V7Cr (space group I4/mmm), (100) surface, 4.2 Å film | PBEsol | surface energy: 2.81 J/m2